Calculated properties

Zr$_{5}$TaN$_{6}$ in C2/m, #12 was studied in r2SCAN, where its unit cell volume (24 atoms) equals 282.5 Å³.

Within PBE, Ti$_{6}$SnSb in Pm$\bar{3}$, #200 is found to have a unit cell volume of 143.3 Å³ and a number of formula units Z of 1.